Calculated properties

Q: What does r2SCAN+rVV10 give for dimorphite (tetraarsenic trisulfide)?
A: The unit-cell volume is 730.0 Å³, the number of formula units Z is 4 and the volume per atom is 26.07 Å³.

Task: estimate the DFT-r2SCAN result for Sn2MnMg3Br18 (P-1, no. 2).
Answer: unit cell volume (24 atoms) 671.7 Å³

Task: estimate the DFT-r2SCAN result for hexagonal SnNi3.
Answer: unit-cell volume 100.2 Å³ and number of formula units Z 2

Q: What does DFT-PBEsol give for strontium titanate (P4/mbm, no. 127)?
A: The volume of the conventional unit cell is 118.5 Å³ and the number of atoms in the cell is 10.

Q: What does DFT-HSE06 give for L12 TiIr3 (Pm-3m)?
A: The volume of the unit cell (4 atoms) is 56.39 Å³.

Q: What does DFT-r2SCAN give for PtN2 (Pa-3)?
A: The conventional cell volume is 112.0 Å³ and the number of formula units Z is 4.

Task: estimate the DFT-r2SCAN result for Fe2ThSi2 (Fmmm, no. 69).
Answer: cell volume V 326.6 Å³, number of atoms in the cell 20 and volume per atom 16.33 Å³

Task: estimate the DFT-r2SCAN result for TiScMg (I4mm, no. 107).
Answer: unit cell volume 127.1 Å³, number of atoms in the cell 6 and volume per atom 21.18 Å³

Q: What does DFT-r2SCAN give for Zn2Pt3Ta (P4/mmm, no. 123)?
A: The volume of the unit cell (Z = 1) is 88.98 Å³.

Q: What does DFT-r2SCAN give for ordered Ta0.5Nb0.5Mn (P4/mmm, no. 123)?
A: The unit-cell volume (4 atoms) is 56.64 Å³.

Task: estimate the DFT-HSE06 result for BeCdGe2P4 (I-42m).
Answer: volume of the unit cell 315.4 Å³ and number of formula units Z 2

Task: estimate the r2SCAN+rVV10 result for CPN3 (Pnma, no. 62).
Answer: cell volume 274.6 Å³ and number of atoms in the cell 20

Q: What does r2SCAN+SOC give for Al3Ga2InAs6 (P3m1, no. 156)?
A: The volume of the unit cell is 284.6 Å³ and the number of formula units Z is 1.

Q: What does DFT-r2SCAN give for NbLuSr2O6 (I4/m, no. 87)?
A: The volume of the conventional unit cell (Z = 2) is 275.6 Å³.

Task: estimate the r2SCAN+rVV10 result for Mn4RbAsS3 (I4mm, no. 107).
Answer: unit cell volume (18 atoms) 387.2 Å³

Task: estimate the DFT-r2SCAN result for Sc2Pt2Al (Immm).
Answer: conventional cell volume 182.2 Å³, number of formula units Z 2 and volume per atom 18.22 Å³

Task: estimate the r2SCAN+U result for LiMgCr(PO4)2 (Cm).
Answer: volume of the conventional unit cell 261.8 Å³ and number of formula units Z 2

Task: estimate the PET-OMAD-S (machine-learned potential) result for Mg2Zn2SeS3 (C2).
Answer: cell volume 346.2 Å³, number of formula units Z 2 and volume per atom 21.64 Å³

Task: estimate the r2SCAN+rVV10 result for Sc3RhO6 (R-3).
Answer: cell volume (hexagonal axes) 691.8 Å³ and number of atoms in the cell 60

Q: What does DFT-r2SCAN give for NiBaIO6 (P312, no. 149)?
A: The conventional cell volume (9 atoms) is 131.6 Å³.

Q: What does DFT-r2SCAN give for Li2PtO2 (Immm)?
A: The unit cell volume is 104.4 Å³ and the number of formula units Z is 2.

Task: estimate the DFT-r2SCAN result for Co2In3 (P-3m1) (remark: doubtful).
Answer: conventional cell volume 89.54 Å³, number of atoms in the cell 5 and volume per atom 17.91 Å³

Task: estimate the DFT-r2SCAN result for In2ZnYb2Li (P-6m2, no. 187).
Answer: unit-cell volume (Z = 1) 140.5 Å³ and volume per atom 23.42 Å³

Q: What does DFT-PBEsol give for D03 Co3Fe?
A: The unit cell volume (16 atoms) is 171.6 Å³ and the volume per atom is 10.72 Å³.

Task: estimate the r2SCAN+U result for UCdTl2Br8 (P2/m, no. 10).
Answer: unit cell volume (Z = 1) 449.3 Å³

Q: What does DFT-r2SCAN give for D-type erbium disilicate?
A: The conventional cell volume is 276.8 Å³ and the number of formula units Z is 2.

Q: What does DFT-r2SCAN give for Ni2Mo3Ru3 (P4mm, no. 99)?
A: The conventional cell volume (8 atoms) is 108.6 Å³.

Task: estimate the DFT-PBEsol result for ordered Sn0.5Ge0.5 (P6_3/mmc, no. 194).
Answer: unit-cell volume (4 atoms) 94.89 Å³ and volume per atom 23.72 Å³

Q: What does SOGGA give for K2HgSiTe4 (I-42m)?
A: The cell volume V (Z = 2) is 501.2 Å³.

Task: estimate the PET-MAD-S 1.6 (machine-learned potential) result for ZnPtCaSr (F-43m, no. 216).
Answer: cell volume V 388.7 Å³ and number of formula units Z 4

Q: What does DFT-PBEsol give for CGe2Si7 (R3m)?
A: The unit cell volume (hexagonal axes, 30 atoms) is 555.9 Å³.

Q: What does DFT-PBEsol give for CdRhMg4 (P4/mmm, no. 123)?
A: The cell volume V is 111.1 Å³ and the number of formula units Z is 1.